Simulation summary

NiAs-type BaO, (11-20) biaxial strain, ε = -1.6% / G0W0+BSE / reflectance at 589 nm: 14.30 % / refractive index at 589 nm: 2.216; vs measured: unstrained BaO (rock-salt, Fm-3m): refractive index = 1.98 (at 589 nm)
W2Ta5Mo in P4/mmm / r2SCAN meta-GGA / reflectance at 589 nm: 47.97 % / extinction coefficient at 589 nm: 2.662 / refractive index at 193 nm: 1.475 / extinction coefficient at 193 nm: 3.566